DFT results

tetragonal SrAu₂GaSn (space group P4/nmm) by DFT-r2SCAN -> density 9.59 g/cm³
monoclinic sulphur (space group C2/c) by HSE06+BSE -> binding energy of the lowest direct exciton 0.665 eV, energy of the lowest bright exciton 2.467 eV
cubic AuPF₆ (space group F4̄3m) by SevenNet-0 (machine-learned potential) -> energy relative to the Fm-3m structure -14.71 meV/atom
Cmcm YSi(001) on Pnma NiSi(001), fit 2 by r2SCAN+rVV10 -> work of separation 2.78 J/m², shortest distance across 2.31 Å, contact potential -1.31 eV